r2SCAN gives Ni₂Fe₂N in #123 a M_tot of 6.79 μB per formula unit.
rVV10 predicts that RuCo₂Ir₂ZnGa₂ in #99 (remark: another spin order may be lower) has a total spin moment per formula unit of 4.25 μB.
r2SCAN predicts that CoNb3S6 in P6322 has a total magnetic moment of 0.00 μB per formula unit.
r²SCAN+rVV10 predicts that CdC₆O₄N₁₀H₈ in #15 has a total magnetic moment per formula unit of 0.00 μB.